First-principles data

According to r2SCAN+rVV10, Lu₂MgSe₄ in P4₁22 has a net magnetic moment of 0.00 μB/atom.

According to DD-r2SCANH with spin-orbit coupling, Bi₂F₆IRb in Cmmm has a calculated band gap of 4.74 eV.

According to DD-r2SCANH with spin-orbit coupling, Li₅O₅Sb in C2/m has a calculated band gap of 6.77 eV.

At the r2SCAN+rVV10 level, AgAl₃S₅ in P1 shows a formation energy of -1.07 eV/atom.

According to r²SCAN, NaCuTe in F-43m has a net magnetic moment of 0.00 μB/atom.

According to PBEsol, InGaAs2 in P-4m2 (on the lattice of InGaP2) has a mean distance to the nearest neighbour of 2.417 Å and a mean distance from the As site to its 4 nearest neighbours of 2.452 Å.

According to r²SCAN, cobalt hydroxide in P2₁2₁2₁ has a net magnetic moment of 0.00 μB/atom.

According to HSE06, rutile germanium dioxide in P4₂/mnm (at 5 GPa) has a calculated band gap of 3.82 eV. Measurements on GeO2 (rutile, P42/mnm) at ambient pressure find a band gap of 4.68 eV.

According to PBEsol, PtAu in P63/mmc has a phonon-limited resistivity at 300 K of 5.7 μΩ cm. Measurements on Au0.5Pt0.5 (alloy) find a resistivity of 43.5 μΩ cm (quenched single-phase solid solution, approximate maximum near 50% Au).

According to r²SCAN, H₄NiY in Cmcm has a formation energy of -0.54 eV/atom.

According to PBE, Ge₂N₃Na in Cmc2₁ has a density of 4.62 g/cm³, an energy above competing phases of -114 meV/atom and a cohesive energy of 4.24 eV/atom.

At the r²SCAN level, Al₆Lu₃Pt₅ in I4/mmm shows a density of 11.18 g/cm³, an energy above competing phases of 131 meV/atom, a cohesive energy of 5.56 eV/atom and a states at Fermi level of 0.44 per eV per atom.